Calculated properties

compound	symmetry	functional	result
Ca2AsP	P3m1	r2SCAN+rVV10	nearest-neighbour bond length d(As–P) 2.50 Å; nearest-neighbour bond length d(Ca–P) 2.87 Å
Ba3Sb4Se9	P21/c	r2SCAN+rVV10 shifted to the HSE06 gap	refractive index extrapolated to infinite wavelength 3.06; ion-clamped dielectric constant 9.36; 589 nm refractive index 4.14; Δn(λ → ∞) 0.314; birefringence value (Δn) at λ = 589 nm 1.332; direct absorption onset at α = 1 μm⁻¹ 1.51 eV
Pd5AgS	P4/mmm	PET-OMat-S (machine-learned potential)	E_f -0.13 eV atom⁻¹
RuRhGaSn	F-43m	r2SCAN	Bader volume averaged over Ru sites 17.1 Å3; Bader volume averaged over Rh sites 16.9 Å3; Bader volume averaged over Ga sites 11.9 Å3; Bader volume averaged over Sn sites 14.6 Å3
Bi2TeS2	R3m	rev-vdW-DF2	E_f -0.35 eV atom⁻¹
Ni2Si3	P6_3/mmc	r2SCAN	E_f -0.39 eV atom⁻¹
LiAsSe2	Cc	r2SCAN	Bader volume averaged over Li sites 4.1 Å3; Bader volume averaged over As sites 20.5 Å3; Bader volume averaged over Se sites 33.2 Å3
Hf8CuRuRh2	I4/mmm	SOGGA11	volume per atom 19.3 Å³ per atom